Simulation summary

compound; symmetry; method; remark; net magnetic moment [μB per formula unit]
Tl5Se2Br; I4/mcm; r2SCAN+rVV10; -; 0.00
Ga2Se5; C2/m; r2SCAN+rVV10; -; 0.00
SrLaBr5; Cc; r2SCAN; -; 0.00
MnWB4; Immm; LDA; another spin order may be lower; 1.96
NaFeF6; R-3; RS-DDH; -; 3.00
Gd5ScTeO12; P1; HSE06; another spin order may be lower; 35.00
HgCd3S4; Pm-3m; r2SCAN+rVV10; -; 0.00
MgZrN2; R-3m; HSE06; -; 0.00
LiNiSbO4; P4_122; r2SCAN+U; -; 0.00
RbHgNpTe3; Cmcm; r2SCAN+rVV10; -; 4.00
MgBe4S5; P21; r2SCAN; -; 0.00
Na15AuMo8O32; C2/m; r2SCAN; -; 0.00
ReNa2Cl6; R-3; optB86b-vdW; not the ground state; 3.00
Co2Pd5Cu; I4/mmm; GAM; another spin order may be lower; 5.64
Cr6CN3; R3; r2SCAN; -; 0.00
HfVNi6; P-6m2; PBEsol; another spin order may be lower; 0.52